HSE06 run on monoclinic Pu2Br8F [C2/m] finished: theoretical gap of one spin = 4.03 eV
r²SCAN run on monoclinic yttrium aluminum silicide (Y3Al2Si4) [C2/m] finished: reflectance (450 nm) = 53 %, reflectance (550 nm) = 61 %, reflectance (633 nm) = 63 %, reflectance (650 nm) = 63 %
r²SCAN run on orthorhombic thorium silicide (Th5Si6) [Cmmm] finished: bulk modulus = 104 GPa
r²SCAN run on W2CoPt [I4/mmm] finished: mean field temperature = 251 K, Curie Weiss temperature = -160 K, magnon bandwidth = 293 meV
r2SCAN+rVV10 run on triclinic C19H12O2S [P-1] finished: electrons per atom (filled shells, C 2p) = 2.7, band centre from the valence band top (filled shells, C 2p) = -5.35 eV, electrons per atom (filled shells, H 1s) = 0.7, band centre from the valence band top (filled shells, H 1s) = -6.25 eV, electrons per atom (filled shells, O 2p) = 4.6, band centre from the valence band top (filled shells, O 2p) = -4.02 eV
r²SCAN run on orthorhombic Y-Pd-Zn compound Y3Pd3Zn8 [Immm] finished: interband ε2 (0.5 eV) = 102, interband ε2 (0.75 eV) = 72, interband ε2 (1 eV) = 42, interband ε2 (1.25 eV) = 34, interband ε2 (1.5 eV) = 26, interband ε2 (2 eV) = 15
r2SCAN with spin–orbit coupling run on monoclinic yttrium molybdenum nitride (YMoN3) [P21/m] finished: undoped carriers of each sign (900 K) = 2.1e+16 per cm³
r2SCAN+rVV10 run on nickel subsulfide (10-11)/zinc aluminate (100) interface finished: shortest distance across = 1.90 Å, interface dipole = -0.836 eV